Computed values

compound	symmetry	case	functional	remark	ΔE relative to the Cm ordered structure (42% unlike pairs) [meV per atom]
triclinic W₂MoSe₃STe₂	P1	P1 configuration, 38% heteroatomic pairs	optB86b-vdW	doubtful: it includes the strain energy of another functional's geometry	-3.830